Computed values

Formula, Symmetry, Case, Method, Vibrational free energy at 300 K from SCPH with an r2SCAN-corrected potential [meV/atom], SCPH vibrational entropy S_vib at 300 K (r2SCAN-corrected potential) [J/(mol K)], Lowest temperature of dynamical stability from SCPH with an r2SCAN-corrected MLIP [K], SCPH anharmonicity σ at T = 300 K excluding zero-point fluctuations (interatomic potential corrected to the r2SCAN level)
CuGaSi2As4, I-42m, temperature: 300, "self-consistent phonons (a learned potential corrected by r2SCAN, on DFT's structure as the potential relaxed it when warm)", -5.0, 234.4, 0.0, 0.18
In3Li5Nb5Rh5Tl2, R3m, temperature: 300, "self-consistent phonons (a learned potential corrected by r2SCAN+rVV10, on DFT's structure as the potential relaxed it when warm)", -4.4, 582, 0.0, 0.15
F6HgSn, R-3, temperature: 300, "self-consistent phonons (a learned potential corrected by r2SCAN+rVV10, on DFT's structure as the potential relaxed it when warm)", -0.5, 231.2, 0.0, 0.30
GeSi8, P21/m, temperature: 300, "self-consistent phonons (a learned potential corrected by r2SCAN, on DFT's structure as the potential relaxed it when warm)", 30.8, 182.7, 0.0, 0.14
C2MgO6Sn, R-3, temperature: 300, "self-consistent phonons (a learned potential corrected by r2SCAN, on DFT's structure as the potential relaxed it when warm)", 71.3, 187, 0.0, 0.25